Simulation summary

crystal	space group	functional	result
Cu2 Ti1	I4/mmm, no. 139	r²SCAN	unit cell volume 79.14 Å³; number of atoms in the cell 6
AlPO4	I-4	r2SCAN+rVV10	conventional cell volume 176.9 Å³; number of atoms in the cell 12
Ce6Si4S17	P-1	r²SCAN	unit-cell volume 1287 Å³; number of formula units Z 2; volume per atom 23.84 Å³
Fe3 Ge1	Pm-3m, no. 221	MACE-MPA-0 (machine-learned potential)	unit cell volume (4 atoms) 48.81 Å³
N1 Pt4 Re2	P6_3/mmc, no. 194	r²SCAN	unit cell volume (14 atoms) 190.8 Å³
C1 Ge3 Si4	Pm, no. 6	GFN1-xTB (tight binding)	cell volume 158.3 Å³; number of atoms in the cell 8; volume per atom 19.78 Å³
Ge4 Nb3 V1 Y2	C222, no. 21	PET-OMat-S (machine-learned potential)	unit cell volume (Z = 2) 384.5 Å³
tetragonal AgInSe2	-	HISS	volume of the unit cell 445.7 Å³; number of formula units Z 4
Ge1 Hg2 Na2 Sn1	P-6m2, no. 187	HSE	cell volume 143.8 Å³; number of atoms in the cell 6
Ruddlesden-Popper Ba2ZrO4	I4/mmm	HSE	volume of the unit cell 235.3 Å³; number of formula units Z 2
Ag1 S1 Se1 Y1	R3m, no. 160	r²SCAN	unit cell volume (hexagonal axes) 272.8 Å³; number of atoms in the cell 12
Ca2 F1 O4 V1	P2_1/c, no. 14	r²SCAN	unit cell volume 451.5 Å³; number of formula units Z 4
Ag1 Co2 Ir1	R-3m, no. 166	r²SCAN	volume of the unit cell (hexagonal axes, 24 atoms) 322.0 Å³; volume per atom 13.42 Å³
Gd2 Ge1 O5	P2_1/c, no. 14	r²SCAN	cell volume V 437.1 Å³; number of atoms in the cell 32
Br6 Hg1 K1 Sb1	P312, no. 149	r2SCAN+rVV10	unit cell volume (Z = 1) 312.7 Å³; volume per atom 34.74 Å³
Ag1 Cd3 Cu1 Y3 Zn1	P-6, no. 174	r²SCAN	unit cell volume (9 atoms) 196.9 Å³